Calculated properties

| Crystal | Symmetry | Functional | Direct absorption edge (α = 1 μm⁻¹) [eV] | Calculated onset–gap separation (E_onset − E_gap) [eV] | Direct absorption edge (α = 10 μm⁻¹) [eV] | α_direct at λ = 589 nm [per μm] | Theoretical maximum power conversion efficiency of a 0.5 μm thick solar cell from direct absorption [%] |
|---|---|---|---|---|---|---|---|
| rhombohedral Ca₂SI₂ | R3̄m | r2SCAN+rVV10 shifted to the HSE06 gap | 4.37 | 0.67 | 4.60 | 0.00 | 0.0 |